DFT results

We ran DFT (PBEsol) on Sc₂InGa₃N₆ (Pm) and found that its volume of the conventional unit cell is 126.8 Å³ and its number of atoms in the cell is 12.
When Ag₂PdCl₅ (P1̄) is calculated with r2SCAN meta-GGA, the unit cell volume is 393.3 Å³ and the number of atoms in the cell is 16.
We ran r2SCAN+SOC on CaPt₂GeSi (P4/nmm) and found that its cell volume V is 180.0 Å³ and its number of atoms in the cell is 10.
When Pt₃Ag (P4/mmm) is calculated with r2SCAN+rVV10, the conventional cell volume (4 atoms) is 62.05 Å³ and the volume per atom is 15.51 Å³.
We ran r2SCAN meta-GGA on Mo₃Mn₈In (P4̄m2) and found that its conventional cell volume is 172.3 Å³ and its number of formula units Z is 1.
When ZrTaSiGe (Pmm2) is calculated with DFT (PBE), the volume of the conventional unit cell is 140.6 Å³, the number of atoms in the cell is 8 and the volume per atom is 17.58 Å³.
We ran HSE06+D3 on W₄Mo₅Se₂₀S₁₀ (C2) and found that its cell volume V is 1692 Å³ and its number of atoms in the cell is 78.
We ran DFT (PBE) on FeCo₂Pt (P4/mmm) and found that its unit-cell volume is 50.04 Å³ and its number of formula units Z is 1.